Calculated properties

r2SCAN+rVV10 gives NbSe$_6$V$_2$ (C2/m) a worst-axis resistivity scaling figure of merit ρ$_0$ × λ of 501 ×10⁻¹⁶ Ω m² and a degree of transport spin polarisation of -51 %.
r2SCAN meta-GGA gives Ba2Ir2In (Immm) a worst-axis resistivity scaling figure of merit ρ$_0$ × λ of 65.1 ×10⁻¹⁶ Ω m².
r2SCAN with HSE06 band edges predicts that Si$_{Al}$ in AlO$_4$V (P-1) (2i Wyckoff site with reduced coordinates (0.46, 0.38, 0.71)) (remark: further charges may be stable) has a number of unpaired spins in charge state +1 of 0.00 and a number of unpaired spins in charge state 0 of 1.
r2SCAN+U predicts that CrCu$_2$F$_6$ (Pnnm) has a site-projected magnetic moment of Cu of -0.43 μB and a site-projected magnetic moment of Cr of 2.42 μB.
r2SCAN meta-GGA predicts that Al$_3$Ga$_3$InP$_4$Sb$_3$ (Cm) ((001) in-plane biaxial strain of -1.5%) has a frequency of the lowest Γ-point optical mode (negative values denote imaginary frequencies) of 36.70 cm⁻¹.
HSE06 hybrid DFT gives Sb$_{Si}$ in AuLaSiZn$_2$ (C2) (site fraction 1/5) a density of states N(E) averaged over approximately E$_F$ ± 0.4 eV of 0.284 states/eV per atom.
r2SCAN meta-GGA predicts that BaZn$_3$ (P6$_3$/mmc) has a magnitude of C$_Q$(Zn) of 5.05 MHz and a highest pure quadrupole resonance frequency of zinc of 1.46 MHz.
r2SCAN meta-GGA predicts that Gd$_2$IrPb (P4/mmm) has a C$_{abs}$/V of a small sphere in water (400–700 nm) of 15 μm²/μm³ and a C$_{abs}$/V of a small sphere in water (700–1350 nm) of 5.1 μm²/μm³.
r2SCAN meta-GGA predicts that Pt$_2$ScSrZr (I-4m2) has a Sc 3d orbital occupancy per atom of 1.9, an E$_F$-referenced center of mass of the occupied Sc 3d partial DOS of -2.16 eV, a Zr 4d orbital occupancy per atom of 3.2, an E$_F$-referenced center of mass of the occupied Zr 4d partial DOS of -2.24 eV, a Pt 5d orbital occupancy per atom of 9.0 and an E$_F$-referenced center of mass of the occupied Pt 5d partial DOS of -3.87 eV.
r2SCAN meta-GGA gives La3Al2Si4 (C2/m) a L* of 77, a CIE a* of 1, a color parameter b* of 3 and a C* of 3.
r2SCAN meta-GGA gives α-OTi a volumetric mass density of 4.95 g/cm3, a formation energy with respect to competing phases of 55 meV/atom, a cohesive energy of 6.51 eV/atom and a density of states at the Fermi level of 0.12 per eV per atom. Experiment gives it a density of 4.93 g/cm³ (α, monoclinic, theoretical density). Experiment gives OTi (phase not stated) a cohesive energy of 1238.8 kJ/mol, or 6.4197 eV per atom (standard enthalpy of atomisation at 298 K).
r2SCAN meta-GGA gives NbTcTi$_2$ (Fm-3m) an elastic shear modulus of 19 GPa and a modulus of elasticity in tension of 54 GPa.